DFT results

Q: What does r2SCAN give for ThMgGe2 [I4/mmm]?
A: The energy above the convex hull is 39 meV/atom, the atomization energy per atom is 4.44 eV/atom, the density of states at the Fermi level is 0.09 per eV per atom, the band-structure Sommerfeld coefficient γ_band is 0.84 mJ/(mol K²), the mass per unit volume is 7.32 g/cm³ and the ΔH_f (incl. SOC) is -0.589 eV/atom.

Task: estimate the r2SCAN result for ThRhAs [P63mc].
Answer: energy above the convex hull 0.0 meV/atom, atomization energy per atom 6.06 eV/atom, density of states at the Fermi level 0.16 per eV per atom, band-structure Sommerfeld coefficient γ_band 1.14 mJ/(mol K²), mass per unit volume 10.87 g/cm³ and ΔH_f (incl. SOC) -1.311 eV/atom